Within r2SCAN + SOC, electrons as charge carriers in Sc<sub>2</sub>Ti<sub>2</sub>O<sub>7</sub> in C2/m is found to have a 300 K Seebeck coefficient when doped to 1e+18 carriers per cubic centimeter of -738 μV K⁻¹, a 300 K Seebeck coefficient when doped to 1e+19 carriers per cubic centimeter of -540 μV K⁻¹, a 300 K Seebeck coefficient when doped to 1e+20 carriers per cubic centimeter of -343 μV K⁻¹ and a 300 K Seebeck coefficient when doped to 1e+21 carriers per cubic centimeter of -159 μV K⁻¹.
Hole-type charge carriers in molybdenum dinitride in P6<sub>3</sub>/mmc was studied in HSE06 + SOC, where its 300 K Seebeck coefficient when doped to 1e+18 carriers per cubic centimeter equals 443 μV K⁻¹, its 300 K Seebeck coefficient when doped to 1e+19 carriers per cubic centimeter equals 251 μV K⁻¹, its 300 K Seebeck coefficient when doped to 1e+20 carriers per cubic centimeter equals 105 μV K⁻¹ and its 300 K Seebeck coefficient when doped to 1e+21 carriers per cubic centimeter equals 36 μV K⁻¹.
Holes in Li2CeN2 in P-3m1 was studied in HSE06 + SOC, where its 300 K Seebeck coefficient when doped to 1e+18 carriers per cubic centimeter equals 550 μV K⁻¹, its 300 K Seebeck coefficient when doped to 1e+19 carriers per cubic centimeter equals 354 μV K⁻¹, its 300 K Seebeck coefficient when doped to 1e+20 carriers per cubic centimeter equals 172 μV K⁻¹ and its 300 K Seebeck coefficient when doped to 1e+21 carriers per cubic centimeter equals 84 μV K⁻¹.
Within HSE06 + SOC, hole-type charge carriers in davanite (K<sub>2</sub>TiSi<sub>6</sub>O<sub>15</sub>) is found to have a 300 K Seebeck coefficient when doped to 1e+18 carriers per cubic centimeter of 711 μV K⁻¹, a 300 K Seebeck coefficient when doped to 1e+19 carriers per cubic centimeter of 513 μV K⁻¹, a 300 K Seebeck coefficient when doped to 1e+20 carriers per cubic centimeter of 315 μV K⁻¹ and a 300 K Seebeck coefficient when doped to 1e+21 carriers per cubic centimeter of 121 μV K⁻¹.
Within HSE, electrons as charge carriers in PrAgSn in P6<sub>3</sub>mc is found to have a 300 K Seebeck coefficient when doped to 1e+18 carriers per cubic centimeter of -17 μV K⁻¹, a 300 K Seebeck coefficient when doped to 1e+19 carriers per cubic centimeter of -17 μV K⁻¹, a 300 K Seebeck coefficient when doped to 1e+20 carriers per cubic centimeter of -18 μV K⁻¹ and a 300 K Seebeck coefficient when doped to 1e+21 carriers per cubic centimeter of -19 μV K⁻¹.
Holes in Ba5Cd2Sb4O2 in C2/m was studied in r2SCAN + SOC (remark: The undoped crystal's own electrons and holes change the coefficient by 10 μV/K or more up to 10¹⁸ per cm³ at 300 K, up to 10²⁰ at 600 K and up to 10²⁰ at 900 K, and the second set's often at heavier doping and lower temperature too. Those values, of which some even have their sign reversed, hang on the gap, and on giving electrons and holes the same relaxation time. r2SCAN usually makes a gap too narrow. HSE06 gives these bands a gap of 0.37 eV), where its 300 K Seebeck coefficient when doped to 1e+18 carriers per cubic centimeter equals 165 μV K⁻¹, its 300 K Seebeck coefficient when doped to 1e+19 carriers per cubic centimeter equals 223 μV K⁻¹, its 300 K Seebeck coefficient when doped to 1e+20 carriers per cubic centimeter equals 82 μV K⁻¹ and its 300 K Seebeck coefficient when doped to 1e+21 carriers per cubic centimeter equals 23 μV K⁻¹.
Within r2SCAN + SOC, hole-type charge carriers in Cu<sub>2</sub>TiS<sub>3</sub> in C2/m (remark: The undoped crystal's own electrons and holes change the coefficient by 10 μV/K or more up to 10¹⁹ per cm³ at 600 K and up to 10²⁰ at 900 K, and the second set's often at heavier doping and lower temperature too. Those values hang on the gap, and on giving electrons and holes the same relaxation time. r2SCAN usually makes a gap too narrow) is found to have a 300 K Seebeck coefficient when doped to 1e+18 carriers per cubic centimeter of 588 μV K⁻¹, a 300 K Seebeck coefficient when doped to 1e+19 carriers per cubic centimeter of 393 μV K⁻¹, a 300 K Seebeck coefficient when doped to 1e+20 carriers per cubic centimeter of 210 μV K⁻¹ and a 300 K Seebeck coefficient when doped to 1e+21 carriers per cubic centimeter of 81 μV K⁻¹.
Electrons as charge carriers in ordered In<sub>1.5</sub>Ga<sub>0.5</sub>O<sub>3</sub> in Ia-3 was studied in r2SCAN + SOC, where its 300 K Seebeck coefficient when doped to 1e+18 carriers per cubic centimeter equals -296 μV K⁻¹, its 300 K Seebeck coefficient when doped to 1e+19 carriers per cubic centimeter equals -122 μV K⁻¹ and its 300 K Seebeck coefficient when doped to 1e+20 carriers per cubic centimeter equals -32 μV K⁻¹.
Electrons as charge carriers in Ca<sub>5</sub>Ge<sub>3</sub>O<sub>11</sub> in P-1 was studied in HSE06 + SOC, where its 300 K Seebeck coefficient when doped to 1e+18 carriers per cubic centimeter equals -393 μV K⁻¹, its 300 K Seebeck coefficient when doped to 1e+19 carriers per cubic centimeter equals -204 μV K⁻¹ and its 300 K Seebeck coefficient when doped to 1e+20 carriers per cubic centimeter equals -65 μV K⁻¹.
Within r2SCAN + SOC, electrons as charge carriers in dimagnesium tricarbide in C2/m is found to have a 300 K Seebeck coefficient when doped to 1e+18 carriers per cubic centimeter of -414 μV K⁻¹, a 300 K Seebeck coefficient when doped to 1e+19 carriers per cubic centimeter of -225 μV K⁻¹, a 300 K Seebeck coefficient when doped to 1e+20 carriers per cubic centimeter of -104 μV K⁻¹ and a 300 K Seebeck coefficient when doped to 1e+21 carriers per cubic centimeter of -44 μV K⁻¹.
Within HSE06 + SOC, hole-type charge carriers in Bi<sub>2</sub>Ge<sub>2</sub>S<sub>5</sub> in P-3m1 is found to have a 300 K Seebeck coefficient when doped to 1e+18 carriers per cubic centimeter of 548 μV K⁻¹, a 300 K Seebeck coefficient when doped to 1e+19 carriers per cubic centimeter of 352 μV K⁻¹, a 300 K Seebeck coefficient when doped to 1e+20 carriers per cubic centimeter of 176 μV K⁻¹ and a 300 K Seebeck coefficient when doped to 1e+21 carriers per cubic centimeter of 60 μV K⁻¹.
Electrons as charge carriers in TiRuSi in Pnma was studied in r2SCAN + SOC (remark: The undoped crystal's own electrons and holes change the coefficient by 10 μV/K or more up to 10²¹ per cm³ at 300 K, up to 10²¹ at 600 K and up to 10²¹ at 900 K, and the second set's often at heavier doping and lower temperature too. Those values hang on the overlap, and on giving electrons and holes the same relaxation time. HSE06 gives these bands no gap), where its 300 K Seebeck coefficient when doped to 1e+18 carriers per cubic centimeter equals -24 μV K⁻¹, its 300 K Seebeck coefficient when doped to 1e+19 carriers per cubic centimeter equals -25 μV K⁻¹, its 300 K Seebeck coefficient when doped to 1e+20 carriers per cubic centimeter equals -26 μV K⁻¹ and its 300 K Seebeck coefficient when doped to 1e+21 carriers per cubic centimeter equals -36 μV K⁻¹.
Holes in Sr5Ge3 in I4/mcm was studied in HSE06 + SOC, where its 300 K Seebeck coefficient when doped to 1e+18 carriers per cubic centimeter equals 37 μV K⁻¹, its 300 K Seebeck coefficient when doped to 1e+19 carriers per cubic centimeter equals 41 μV K⁻¹, its 300 K Seebeck coefficient when doped to 1e+20 carriers per cubic centimeter equals 58 μV K⁻¹ and its 300 K Seebeck coefficient when doped to 1e+21 carriers per cubic centimeter equals 16 μV K⁻¹.
Within r2SCAN + SOC, hole-type charge carriers in YAlTeO<sub>6</sub> in P-31c is found to have a 300 K Seebeck coefficient when doped to 1e+18 carriers per cubic centimeter of 772 μV K⁻¹, a 300 K Seebeck coefficient when doped to 1e+19 carriers per cubic centimeter of 574 μV K⁻¹, a 300 K Seebeck coefficient when doped to 1e+20 carriers per cubic centimeter of 376 μV K⁻¹ and a 300 K Seebeck coefficient when doped to 1e+21 carriers per cubic centimeter of 180 μV K⁻¹.
Holes in Ca2Sb2O7 in Fd-3m was studied in r2SCAN + SOC (remark: The undoped crystal's own electrons and holes change the coefficient by 10 μV/K or more up to 10¹⁹ per cm³ at 600 K and up to 10²⁰ at 900 K, and the second set's often at heavier doping and lower temperature too. Those values, of which some even have their sign reversed, hang on the gap, and on giving electrons and holes the same relaxation time. r2SCAN usually makes a gap too narrow. HSE06 gives these bands a gap of 1.44 eV), where its 300 K Seebeck coefficient when doped to 1e+18 carriers per cubic centimeter equals 742 μV K⁻¹, its 300 K Seebeck coefficient when doped to 1e+19 carriers per cubic centimeter equals 543 μV K⁻¹, its 300 K Seebeck coefficient when doped to 1e+20 carriers per cubic centimeter equals 347 μV K⁻¹ and its 300 K Seebeck coefficient when doped to 1e+21 carriers per cubic centimeter equals 165 μV K⁻¹.
Within r2SCAN + SOC, hole-type charge carriers in BiInWO<sub>6</sub> in P-31c is found to have a 300 K Seebeck coefficient when doped to 1e+18 carriers per cubic centimeter of 412 μV K⁻¹, a 300 K Seebeck coefficient when doped to 1e+19 carriers per cubic centimeter of 221 μV K⁻¹, a 300 K Seebeck coefficient when doped to 1e+20 carriers per cubic centimeter of 71 μV K⁻¹ and a 300 K Seebeck coefficient when doped to 1e+21 carriers per cubic centimeter of 41 μV K⁻¹.